Computed values

compound; space group; method; plasma frequency [eV]; rms Fermi velocity [×10⁵ m/s]; resistivity times mean free path [×10⁻¹⁶ Ω m²]; lowest plasma frequency [eV]; highest plasma frequency [eV]; resistivity times mean free path along best axis [×10⁻¹⁶ Ω m²]
Sr2Ga3Al4Ge; P-4m2; DFT (r2SCAN); 4.92; 9.46; 21.3; 1.68; 5.91; 15.2
orthorhombic Ba3YSe4; Cmmm; r2SCAN+rVV10; 3.09; 6.66; 34.4; 2.91; 3.24; 31.8
tetragonal TaNb14Rh; P4/mmm; DFT (r2SCAN); 6.53; 5.32; 6.63; 6.53; 6.55; 6.58
Sc5MnRh6; Immm; DFT (r2SCAN); 3.96; 6.42; 21.9; 3.82; 4.05; 21.2